Within r2SCAN, Pb6TlS7 (#148) is found to have a unit cell volume (hexagonal axes, 84 atoms) of 2238 Å³.

Within r2SCAN, HgBa2O3 (#44) is found to have a unit cell volume (Z = 2) of 237.7 Å³.

CTi3O8 (#160) was studied in PBEsol, where its unit cell volume (hexagonal axes, 36 atoms) equals 708.6 Å³ and its volume per atom equals 19.68 Å³.

Within r2SCAN+rVV10, C24H30Fe4O14 (#2) is found to have a unit cell volume of 640.8 Å³, a number of formula units Z of 1 and a volume per atom of 8.900 Å³.